Calculated properties

vdW-DF2 gives Ag5InF8 (space group I-4) (remark: doubtful: the gap is so narrow that the bands may be inverted) a hole conductivity effective mass (directional harmonic mean) of 3.425 m_e.

r2SCAN with HSE06 band edges predicts that Vac_Pt in Zr2Pt2GaSb (space group I-42d, no. 122) (optimal growth conditions for forming the defect) has a formation energy at the VBM for charge state +2 of 1.82 eV, a formation energy at the VBM for charge state +1 of 1.61 eV, a formation energy at the VBM for charge state 0 of 1.59 eV and a formation energy at the VBM for charge state -1 of 2.79 eV.

SCAN predicts that Ni3Sn2Bi (space group Cmcm) (remark: doubtful: it includes the strain energy of another functional's geometry) has a ΔEf of -0.15 eV/atom.

r2SCAN predicts that BaFe3Ge2 (space group P6_3/mmc, no. 194) has a reflectance at 450 nm of 41 %, a reflectance at 550 nm of 46 %, a reflectance at 633 nm of 51 % and a reflectance at 650 nm of 51 %.

r2SCAN predicts that CaAu6Zn (space group P4/mmm) has an ε2 at 3 eV excluding the intraband (Drude) term of 7.3 and an ε2 at 5 eV excluding the intraband (Drude) term of 5.2.

r2SCAN+U gives orthorhombic perovskite NaNiF3 an n-type DOS effective mass of 9.8 m_e, an effective conduction band density of states (300 K) of 7.7e+20 per cm³, an E(next same-spin CB) − E(lowest CB) of 0.00 eV, a hole effective mass mp* of 6.4 m_e, a m*_DOS,h of 7.1 m_e and an effective density of states in the valence band at 300 K of 4.8e+20 per cm³.

r2SCAN predicts that Sr5Cu2N4 (space group P4/ncc, no. 130) has a conduction-band effective mass of 0.68 m_e.

r2SCAN predicts that ZrCr2Al20 (space group Fd-3m, no. 227) has a B0 of 100 GPa.

r2SCAN gives Hf2FeRh (space group Fm-3m, no. 225) an ε2 at 0.5 eV excluding the intraband (Drude) term of 54, an ε2 at 0.75 eV excluding the intraband (Drude) term of 34, an ε2 at 1 eV excluding the intraband (Drude) term of 24, an ε2 at 1.25 eV excluding the intraband (Drude) term of 22, an ε2 at 1.5 eV excluding the intraband (Drude) term of 23 and an ε2 at 2 eV excluding the intraband (Drude) term of 23.

PET-OMAD-S+D3(BJ) (machine-learned potential) predicts that BiSbSeTe2 (space group P2/m, no. 10) (uniaxially strained by +1.5% along [010]) has a softest optical mode frequency at q = 0 (negative if unstable) of 48.11 cm^-1.

r2SCAN+rVV10 gives BiSiTe3 (space group R-3, no. 148) a χ (monolayer) of 3.79 eV, a layer thickness between outermost atomic planes of 3.99 Å, a single-layer strain on separation from the parent crystal of -0.3 %, a layer-to-layer distance in the crystal of 7.28 Å and a closest interlayer contact distance of 4.09 Å.

r2SCAN gives SnCN2 (space group P6_3/mmc, no. 194) a DOS within ~0.2 eV of EF of 0.038 states/eV per atom.